Simulation summary

Within PET-OMat-S (machine-learned potential), Ag2FeGeSe4 (Pmn21) (remark: not the ground state) is found to have a G_Hill of 14.92 GPa, an E_Hill of 40.56 GPa, a ν_VRH of 0.359, a longitudinal sound speed in the polycrystalline material of 3.547 km/s, a speed of sound (shear waves, polycrystal) of 1.661 km/s and an elastic-constant Debye temperature TD of 189.6 K.
Experiment gives VYO4 (I41/amd) a Young's modulus of 133 GPa. scheelite-type VYO4 was studied in PET-OMAD-S (machine-learned potential), where its G_Hill equals 62.67 GPa, its E_Hill equals 165.1 GPa, its second-order elastic constant C11 equals 251.6 GPa, its second-order elastic constant C12 equals 117.3 GPa, its second-order elastic constant C13 equals 100.9 GPa and its second-order elastic constant C33 equals 217.0 GPa.